Calculated properties

We ran PBEsol+DMFT on TaNi2Ga [P4/mmm, tetragonal] and found that its Sommerfeld constant is 6.976 mJ/(mol K²).

We ran r2SCAN on YCoZn4 [F-43m] and found that its energy above the convex hull is 126 meV per atom, its cohesion energy is 2.64 eV atom⁻¹, its total density of states (TDOS) at E_F is 0.08 per eV per atom, its γ_band is 1.20 mJ/(mol K²) and its volumetric mass density is 7.31 g cm⁻³.